Simulation summary

GGA-PBE predicts that tetragonal germanium(IV) oxide has a unit-cell volume of 59.49 Å³ and a number of atoms in the cell of 6.

HSE06 hybrid DFT predicts that La4MgTi3O12 [P-1] has a unit-cell volume (20 atoms) of 246.8 Å³.

HSE06 hybrid DFT predicts that hexagonal Li6Tc3N6HF2 [No. 193] has a unit-cell volume of 340.9 Å³ and a number of formula units Z of 2.

MACE-MPA-0 (machine-learned potential) predicts that monoclinic MnFe4Pd5 [No. 10] has a unit-cell volume of 142.3 Å³ and a number of formula units Z of 1.

PET-OMat-S (machine-learned potential) predicts that zinc-blende indium monoarsenide [No. 216] has a unit-cell volume of 237.5 Å³ and a number of atoms in the cell of 8.

PET-MAD-S 1.6 (machine-learned potential) predicts that tetragonal LiAgAl2S4 [No. 82] has a unit-cell volume of 329.7 Å³ and a number of atoms in the cell of 16.

r2SCAN meta-GGA gives orthorhombic Pt6Cu5As [No. 71] a unit-cell volume of 330.0 Å³ and a number of formula units Z of 2.

GGA-PBE gives rhombohedral Pb5C3Ge2 [No. 160] a unit-cell volume (hexagonal axes, Z = 3) of 673.7 Å³.

r2SCAN+rVV10 predicts that HoScO2Br2 [Pmmn] has a unit-cell volume of 240.8 Å³ and a number of atoms in the cell of 12.

r2SCAN+rVV10 predicts that rhombohedral Mg3GeSe4 [No. 160] has a unit-cell volume (hexagonal axes) of 500.9 Å³ and a number of atoms in the cell of 24.

r2SCANh gives NaCuO2 [C2/m] a unit-cell volume of 89.92 Å³, a number of atoms in the cell of 8 and a volume per atom of 11.24 Å³.

r2SCAN meta-GGA predicts that trigonal Nb2AgCu3 [No. 156] has a unit-cell volume (6 atoms) of 89.62 Å³ and a volume per atom of 14.94 Å³.